First-principles data

DFT-r2SCAN gives Y4Mg3Au (P4/mmm, #123) a states at Fermi level with spin-orbit coupling of 0.71 per eV per atom.